Calculated properties

We ran r2SCAN+rVV10 on C₁₃H₁₀ClI₂N in C2/c, no. 15 and found that its volume per atom is 12.5 Å³/atom.

We ran HSEsol on ScAgCuSi in F-43m and found that its volume per atom is 15.3 Å³/atom.

We ran PET-OMAD-S (machine-learned potential) on Y2FeCoGe4 in C2 and found that its volume per atom is 17.3 Å³/atom.

When molybdenum triboride in R-3m, no. 166 is calculated with SevenNet-l3i5 (machine-learned potential), the volume per atom is 8.5 Å³/atom.